First-principles data

formula  symmetry  functional  result
Sr2FeZrO6  P4/mmm  r²SCAN+U  cell volume V (Z = 1) 129.3 Å³; volume per atom 12.93 Å³
MnSn2F6  P21/c  r²SCAN+U  cell volume V 335.5 Å³; number of atoms in the cell 18
ScAl2N3  P-3m1  r²SCANh  cell volume V (Z = 1) 55.44 Å³
Zn2Al  P4/mmm  DFT-r2SCAN  cell volume V 178.7 Å³; number of atoms in the cell 12
TaAu5  C2/m  DFT-PBEsol  cell volume V (12 atoms) 205.5 Å³
Ca3Au4Zn2In2  P-3m1  DFT-r2SCAN  cell volume V (11 atoms) 252.3 Å³
CdZn2Se3  Cc  DFT-PBEsol  cell volume V 578.6 Å³; number of atoms in the cell 24
WMoN2  Amm2  DFT-PBEsol  cell volume V 159.9 Å³; number of formula units Z 4
NaSe  R3m  DFT-r2SCAN  cell volume V (hexagonal axes, 12 atoms) 306.2 Å³
L21 NbCo2Sn  -  MACE-MPA-0 (machine-learned potential)  cell volume V 231.3 Å³; number of formula units Z 4; volume per atom 14.46 Å³
Ba2NiCoO6  C2/m  r²SCAN+U  cell volume V 265.8 Å³; number of formula units Z 2
SnSi3Ge4  P3m1  DFT-PBEsol  cell volume V 183.6 Å³; number of formula units Z 1
Bi2S2BrI  Pmm2  r²SCAN+D4  cell volume V 200.6 Å³; number of formula units Z 1; volume per atom 33.43 Å³
SrCuGe  P-6m2  DFT-r2SCAN  cell volume V (3 atoms) 69.99 Å³
RhAg3Cu4  P2/m  DFT-r2SCAN  cell volume V 112.3 Å³; number of atoms in the cell 8
Sr24Ca7NiO32  R3m  PBE0  cell volume V (hexagonal axes, Z = 3) 3149 Å³; volume per atom 16.40 Å³
HfPd2Al  P63/mmc  DFT-PBEsol  cell volume V 132.0 Å³; number of formula units Z 2
RuSi  F-43m  PET-OMat-S (machine-learned potential)  cell volume V (Z = 4) 150.5 Å³
6H-SiC  P63mc  DFT-r2SCAN  cell volume V (12 atoms) 123.9 Å³
BeZnSe2  Pmc21  DFT-PBEsol  cell volume V 156.2 Å³; number of atoms in the cell 8
Li9NS3  Pm-3m  DFT-HSE06  cell volume V (13 atoms) 163.0 Å³
fcc Zr  -  DFT-r2SCAN  cell volume V (4 atoms) 93.32 Å³
CaGeTe2  P4/mmm  DFT-r2SCAN  cell volume V 119.8 Å³; number of formula units Z 1
In4B4P2SbAs5  I-42m  DFT-r2SCAN  cell volume V 652.8 Å³; number of atoms in the cell 32
VZr2NbSi4  Pmm2  DFT-PBEsol  cell volume V 127.4 Å³; number of formula units Z 1
Cr2AuO4  Fd-3m  PBE+U  cell volume V 673.1 Å³; number of atoms in the cell 56
perovskite LaLuO3  -  DFT-HSE06  cell volume V 293.2 Å³; number of atoms in the cell 20; volume per atom 14.66 Å³
KNaF2  R-3m  vdW-DF-cx  cell volume V (hexagonal axes) 193.2 Å³; number of formula units Z 3
CdAl2SnO6  P-3m1  r²SCAN+D3(BJ)  cell volume V (10 atoms) 115.2 Å³
LaTi2Al20  Fd-3m  vdW-DF-cx  cell volume V (184 atoms) 3172 Å³; volume per atom 17.24 Å³
LiGa2Te2Cl3  Imm2  DFT-r2SCAN  cell volume V (Z = 2) 461.6 Å³; volume per atom 28.85 Å³
Ca3Cu2Ge2P4  P-3m1  r²SCAN+rVV10  cell volume V 223.4 Å³; number of formula units Z 1